Q: What does DFT-r2SCAN give for HfTiCrN3 [P3m1] (remark: another spin order may be lower)?
A: The total spin moment is 2.11 μB/formula unit.

Task: estimate the DFT-r2SCAN result for AlRbBr4 [I4_1/a].
Answer: total spin moment 0.00 μB/formula unit

Q: What does DFT-r2SCAN give for AgPt9Fe2 [P4/mmm]?
A: The total spin moment is 9.69 μB/formula unit.

Task: estimate the r2SCAN+U result for CuCdPt2O6 [Cmmm].
Answer: total spin moment 0.00 μB/formula unit

Task: estimate the DFT-r2SCAN result for CoSrO2 [P4/nmm].
Answer: total spin moment 0.00 μB/formula unit

Task: estimate the DFT-PBEsol result for Rh2SmGe2 [I4/mmm] (remark: other calculations of this phase find no net moment).
Answer: total spin moment 5.84 μB/formula unit

Task: estimate the r2SCAN+U result for V5FePbO11 [Cmc2_1] (remark: the magnetic order is undecided).
Answer: total spin moment 3.00 μB/formula unit

Task: estimate the r2SCAN+U result for WO3 (tungsten trioxide) [P6mm].
Answer: total spin moment 0.00 μB/formula unit

Task: estimate the DFT-r2SCAN result for Ni3Pd2AuSe8 [R3m].
Answer: total spin moment 1.29 μB/formula unit

Task: estimate the vdW-DF-cx result for TiCs3F6 [I4/mmm] (remark: another spin order may be lower).
Answer: total spin moment 1.0 μB/formula unit

Q: What does DFT-r2SCAN give for OsLa2NaO6 [P2_1/c]?
A: The total spin moment is 0.00 μB/formula unit.

Q: What does r2SCAN+U+rVV10 give for CdCl2-type cobalt chloride [R-3m]?
A: The total spin moment is 0.00 μB/formula unit.

Q: What does DFT-r2SCAN give for NbO2 [P21/c]?
A: The total spin moment is 0.00 μB/formula unit.

Task: estimate the DFT-r2SCAN result for Bi2InIr2 [P6_3/mmc].
Answer: total spin moment 0.00 μB/formula unit

Q: What does DFT-r2SCAN give for Mn3CP [Cmcm]?
A: The total spin moment is 0.00 μB/formula unit.

Q: What does DFT-PBEsol give for Pd4CeCa3 [P4/mmm] (remark: another spin order may be lower)?
A: The total spin moment is 0.59 μB/formula unit.

Q: What does DFT-r2SCAN give for Ca4SiO2 [I4/mmm]?
A: The total spin moment is 0.00 μB/formula unit.

Task: estimate the DFT-r2SCAN result for DyTaO4 [P2/c] (remark: other calculations of this phase find no net moment).
Answer: total spin moment 5.00 μB/formula unit

Q: What does DFT-r2SCAN give for MgAgAs-type SnAuLu?
A: The total spin moment is 0.00 μB/formula unit.

Task: estimate the TPSS result for Co3ZnC [Pm-3m] (remark: other calculations of this phase find no net moment).
Answer: total spin moment 1.11 μB/formula unit

Q: What does DFT-r2SCAN give for GaNiCuS3 [C222_1]?
A: The total spin moment is 0.00 μB/formula unit.

Task: estimate the r2SCAN+U result for double perovskite lanthanum magnesium titanate.
Answer: total spin moment 0.00 μB/formula unit

Q: What does PBE+U give for FeScCa3O6 [R-3c]?
A: The total spin moment is 0.00 μB/formula unit.

Task: estimate the r2SCAN+rVV10 result for InScS2 [R-3m].
Answer: total spin moment 0.00 μB/formula unit